First-principles data

MnCoRuP (P4/nmm), double counting: fixed, kelvin: 600 / PBEsol+DMFT at 600 K with a fixed double counting, paramagnetic / paramagnet's gap by DMFT 0.0 eV / paramagnet's largest lasting local moment along one axis by DMFT 3.4 μB / largest instantaneous local moment along one axis by DMFT 3.58 μB
MnBO3 (R-3, rhombohedral), double counting: following, kelvin: 600 / PBEsol+DMFT at 600 K, paramagnetic (remark: probably too wide) / paramagnet's gap by DMFT 3.2 eV
Sc3Fe4Ge4 (Immm, orthorhombic), double counting: fixed, kelvin: 600 / PBEsol+DMFT at 600 K with a fixed double counting, paramagnetic / paramagnet's gap by DMFT 0.0 eV / mass enhancement by DMFT 2.5 / electronic heat capacity coefficient γ by DMFT, per formula unit 103.8 mJ/(mol K²) / paramagnet's largest lasting local moment along one axis by DMFT 1.3 μB / largest instantaneous local moment along one axis by DMFT 2.11 μB
KMnO2 (Pmc21, orthorhombic), double counting: following, kelvin: 600 / PBEsol+DMFT at 600 K, paramagnetic / paramagnet's gap by DMFT 2.2 eV / paramagnet's largest lasting local moment along one axis by DMFT 3.9 μB / largest instantaneous local moment along one axis by DMFT 4.00 μB
NaBiCu2O4 (Fmm2), double counting: following, kelvin: 600 / PBEsol+DMFT at 600 K, paramagnetic / paramagnet's gap by DMFT 0.4 eV / paramagnet's largest lasting local moment along one axis by DMFT 0.7 μB / largest instantaneous local moment along one axis by DMFT 0.90 μB
rutile CrO2 (P42/mnm), double counting: following, kelvin: 600 / PBEsol+DMFT at 600 K, paramagnetic / paramagnet's gap by DMFT 0.0 eV / paramagnet's largest lasting local moment along one axis by DMFT 1.9 μB / largest instantaneous local moment along one axis by DMFT 2.37 μB
FeOCl (Pmmn, orthorhombic), double counting: following, kelvin: 600 / PBEsol+DMFT at 600 K, paramagnetic / paramagnet's gap by DMFT 4.1 eV / paramagnet's largest lasting local moment along one axis by DMFT 4.7 μB / largest instantaneous local moment along one axis by DMFT 4.74 μB [experiment: FeOCl (Pmmn): band gap 1.9 eV]
CdVF4 (P21/c), double counting: following, kelvin: 600 / PBEsol+DMFT at 600 K, paramagnetic / paramagnet's gap by DMFT 2.6 eV / paramagnet's largest lasting local moment along one axis by DMFT 3.0 μB / largest instantaneous local moment along one axis by DMFT 3.01 μB
corundum-type Ti2O3, double counting: fixed, kelvin: 600 / PBEsol+DMFT at 600 K with a fixed double counting, paramagnetic / paramagnet's gap by DMFT 0.0 eV / mass enhancement by DMFT 1.4 / electronic heat capacity coefficient γ by DMFT, per formula unit 6.7 mJ/(mol K²) / paramagnet's largest lasting local moment along one axis by DMFT 0.2 μB / largest instantaneous local moment along one axis by DMFT 1.35 μB [experiment: Ti2O3 (corundum, R-3c): band gap 0.2 eV (298 K)]
Cr5GaGe2 (I4/mcm, tetragonal), double counting: fixed, kelvin: 600 / PBEsol+DMFT at 600 K with a fixed double counting, paramagnetic / paramagnet's gap by DMFT 0.0 eV / paramagnet's largest lasting local moment along one axis by DMFT 2.6 μB / largest instantaneous local moment along one axis by DMFT 3.21 μB
MnTi3N4 (Pm-3m, cubic), double counting: following, kelvin: 600 / PBEsol+DMFT at 600 K, paramagnetic / paramagnet's gap by DMFT 0.0 eV / paramagnet's largest lasting local moment along one axis by DMFT 3.8 μB / largest instantaneous local moment along one axis by DMFT 3.95 μB
AcTiO3 (Pm-3m, cubic), double counting: following, kelvin: 600 / PBEsol+DMFT at 600 K, paramagnetic / paramagnet's gap by DMFT 0.0 eV / mass enhancement by DMFT 1.7 / electronic heat capacity coefficient γ by DMFT, per formula unit 7.9 mJ/(mol K²) / paramagnet's largest lasting local moment along one axis by DMFT 0.3 μB / largest instantaneous local moment along one axis by DMFT 1.35 μB
Cu3FePdO8 (R3m), double counting: following, kelvin: 600 / PBEsol+DMFT at 600 K, paramagnetic / paramagnet's gap by DMFT 1.5 eV / paramagnet's largest lasting local moment along one axis by DMFT 4.7 μB / largest instantaneous local moment along one axis by DMFT 4.71 μB
Fe7Ge (Im-3m, cubic), double counting: fixed, kelvin: 1200 / PBEsol+DMFT at 1200 K with a fixed double counting, paramagnetic / paramagnet's gap by DMFT 0.0 eV / paramagnet's largest lasting local moment along one axis by DMFT 2.2 μB / largest instantaneous local moment along one axis by DMFT 2.55 μB
Ag2CoSe2 (Ibam, orthorhombic), double counting: fixed, kelvin: 600 / PBEsol+DMFT at 600 K with a fixed double counting, paramagnetic / paramagnet's gap by DMFT 0.0 eV / mass enhancement by DMFT 2.8 / electronic heat capacity coefficient γ by DMFT, per formula unit 23.2 mJ/(mol K²) / paramagnet's largest lasting local moment along one axis by DMFT 1.4 μB / largest instantaneous local moment along one axis by DMFT 1.85 μB
V2Ni3Sb3 (Imm2, orthorhombic), double counting: fixed, kelvin: 600 / PBEsol+DMFT at 600 K with a fixed double counting, paramagnetic / paramagnet's gap by DMFT 0.0 eV / mass enhancement by DMFT 1.6 / electronic heat capacity coefficient γ by DMFT, per formula unit 39.7 mJ/(mol K²) / paramagnet's largest lasting local moment along one axis by DMFT 0.7 μB / largest instantaneous local moment along one axis by DMFT 2.07 μB